DFT results

Calculations on Y<sub>2</sub>Ni<sub>4</sub>CuAs<sub>3</sub> (P-4m2) with DFT-r2SCAN yield an occupation n_4d per Y atom of 2.2, a centre of gravity of the occupied Y 4d states with respect to the Fermi energy of -3.00 eV, an occupation n_3d per Ni atom of 8.9, a centre of gravity of the occupied Ni 3d states with respect to the Fermi energy of -2.09 eV, an occupation n_3d per Cu atom of 9.7 and a centre of gravity of the occupied Cu 3d states with respect to the Fermi energy of -3.15 eV.
Calculations on YRuGa<sub>4</sub> (Pmma) with DFT-r2SCAN yield an occupation n_4d per Y atom of 2.1, a centre of gravity of the occupied Y 4d states with respect to the Fermi energy of -2.54 eV, an occupation n_4d per Ru atom of 7.5, a centre of gravity of the occupied Ru 4d states with respect to the Fermi energy of -2.46 eV, an occupation n_4s per Ga atom of 1.0 and a centre of gravity of the occupied Ga 4s states with respect to the Fermi energy of -6.60 eV.
Calculations on Ca<sub>2</sub>RhZn<sub>6</sub> (P-3m1) with DFT-r2SCAN yield an occupation n_4d per Rh atom of 8.9, a centre of gravity of the occupied Rh 4d states with respect to the Fermi energy of -2.19 eV, an occupation n_3d per Zn atom of 10 and a centre of gravity of the occupied Zn 3d states with respect to the Fermi energy of -7.51 eV.
With r²SCAN+U, we obtain for NaVH3BP2O10 (C2/c) an occupation n_3d per V atom of 3.1, an occupied V 3d band centre relative to the VBM of -2.14 eV, an occupation n_1s per H atom of 0.4, an occupied H 1s band centre relative to the VBM of -8.48 eV, an occupation n_2p per B atom of 1.1 and an occupied B 2p band centre relative to the VBM of -8.02 eV.
With DFT-r2SCAN, we obtain for Cu<sub>2</sub>CdSn<sub>3</sub>S<sub>8</sub> (R-3m) an occupation n_3d per Cu atom of 9.7, an occupied Cu 3d band centre relative to the VBM of -1.52 eV, an occupation n_4d per Cd atom of 10, an occupied Cd 4d band centre relative to the VBM of -8.19 eV, an occupation n_5s per Sn atom of 1.2 and an occupied Sn 5s band centre relative to the VBM of -8.13 eV.
With DFT-r2SCAN, we obtain for Sc2MoIr5B2 (P4/mbm) an occupation n_3d per Sc atom of 1.8, a centre of gravity of the occupied Sc 3d states with respect to the Fermi energy of -3.42 eV, an occupation n_4d per Mo atom of 5.2, a centre of gravity of the occupied Mo 4d states with respect to the Fermi energy of -3.35 eV, an occupation n_5d per Ir atom of 7.9 and a centre of gravity of the occupied Ir 5d states with respect to the Fermi energy of -4.02 eV.
Calculations on A-site-ordered perovskite TmCu3Fe4O12 (Im-3) with r²SCAN+U yield an occupation n_5d per Tm atom of 1.1, an occupied Tm 5d band centre relative to the VBM of -3.27 eV, an occupation n_3d per Cu atom of 9.1, an occupied Cu 3d band centre relative to the VBM of -3.98 eV, an occupation n_3d per Fe atom of 5.6 and an occupied Fe 3d band centre relative to the VBM of -5.52 eV.
With r²SCAN+rVV10, we obtain for C10H10N4NiS4 (C2/c) an occupation n_1s per H atom of 0.6, an occupied H 1s band centre relative to the VBM of -6.10 eV, an occupation n_3p per S atom of 4.2 and an occupied S 3p band centre relative to the VBM of -3.33 eV.
With DFT-r2SCAN, we obtain for KBa4Ti5O14F (P4/mmm) an occupation n_3p per K atom of 6.0, an occupied K 3p band centre relative to the VBM of -11.49 eV, an occupation n_5p per Ba atom of 5.9, an occupied Ba 5p band centre relative to the VBM of -10.56 eV, an occupation n_3d per Ti atom of 2.0 and an occupied Ti 3d band centre relative to the VBM of -3.54 eV.
Calculations on V<sub>10</sub>Fe (C2/m) with DFT-r2SCAN yield an occupation n_3d per V atom of 4.0, a centre of gravity of the occupied V 3d states with respect to the Fermi energy of -1.46 eV, an occupation n_3d per Fe atom of 6.8 and a centre of gravity of the occupied Fe 3d states with respect to the Fermi energy of -2.23 eV.
With DFT-r2SCAN, we obtain for Zr<sub>4</sub>CuInC<sub>2</sub> (P-6m2) an occupation n_4d per Zr atom of 2.9, a centre of gravity of the occupied Zr 4d states with respect to the Fermi energy of -2.55 eV, an occupation n_3d per Cu atom of 9.7, a centre of gravity of the occupied Cu 3d states with respect to the Fermi energy of -3.39 eV, an occupation n_5s per In atom of 1.2 and a centre of gravity of the occupied In 5s states with respect to the Fermi energy of -5.25 eV.
Calculations on C<sub>14</sub>H<sub>11</sub>IN<sub>2</sub>S (P-1) with r²SCAN+rVV10 yield an occupation n_2p per C atom of 2.8, an occupied C 2p band centre relative to the VBM of -5.16 eV, an occupation n_1s per H atom of 0.7, an occupied H 1s band centre relative to the VBM of -6.00 eV, an occupation n_2p per N atom of 3.3 and an occupied N 2p band centre relative to the VBM of -5.01 eV.